Computed values

Task: estimate the DFT (PBEsol) result for monoclinic In2Sn2BiSb (Pm).
Answer: volume of the conventional unit cell (Z = 1) 173.0 Å³

Task: estimate the r2SCAN+rVV10 result for CsCl-type cesium bromide (Pm-3m).
Answer: unit cell volume (Z = 1) 77.34 Å³

Task: estimate the r2SCAN meta-GGA result for NbVCrCo (I4/mmm) (remark: doubtful).
Answer: unit cell volume 217.4 Å³ and number of formula units Z 4

Task: estimate the r2SCAN+rVV10 result for rhombohedral Sr2SeTe (R-3m).
Answer: unit cell volume (hexagonal axes, 12 atoms) 403.1 Å³ and volume per atom 33.59 Å³

Task: estimate the PET-OMat-S+D3(BJ) (machine-learned potential) result for CsVI3 (P63/mmc).
Answer: volume of the unit cell (Z = 2) 381.2 Å³ and volume per atom 38.12 Å³

Q: What does r2SCAN+rVV10 give for orthorhombic Cs2SbAs (P2_12_12_1)?
A: The volume of the unit cell is 668.5 Å³ and the number of atoms in the cell is 16.

Q: What does PET-OMAD-S (machine-learned potential) give for La4AsP3 (Pm-3m)?
A: The conventional cell volume is 220.2 Å³, the number of formula units Z is 1 and the volume per atom is 27.52 Å³.

Q: What does DFT (PBEsol) give for Mg10TlIn (C2)?
A: The cell volume (24 atoms) is 541.8 Å³ and the volume per atom is 22.58 Å³.

Q: What does r2SCAN meta-GGA give for trigonal Bi2Ge2Se5 (P-3m1)?
A: The unit-cell volume is 240.6 Å³ and the number of formula units Z is 1.

Task: estimate the r2SCAN+rVV10 result for RbPbAu3Si2Te6 (P312).
Answer: unit-cell volume (Z = 1) 425.1 Å³ and volume per atom 32.70 Å³

Q: What does r2SCAN meta-GGA give for tetragonal NbTiSb (P4/nmm)?
A: The unit cell volume is 113.8 Å³, the number of formula units Z is 2 and the volume per atom is 18.97 Å³.

Q: What does PET-OMAD-S (machine-learned potential) give for trigonal NbRe2 (P-3m1)?
A: The volume of the conventional unit cell (3 atoms) is 46.34 Å³ and the volume per atom is 15.45 Å³.

Task: estimate the r2SCAN meta-GGA result for monoclinic Sn2Te5 (C2/m).
Answer: cell volume 464.4 Å³ and number of atoms in the cell 14

Q: What does DFT (PBEsol) give for Pb4SnSe3Te2 (R3m)?
A: The unit cell volume (hexagonal axes, 30 atoms) is 896.4 Å³.

Q: What does TPSS give for L12 MnNi3 (Pm-3m)?
A: The volume of the conventional unit cell (4 atoms) is 43.88 Å³.

Task: estimate the r2SCAN meta-GGA result for triclinic ZrTaTe6 (P-1).
Answer: volume of the unit cell 469.8 Å³, number of formula units Z 2 and volume per atom 29.36 Å³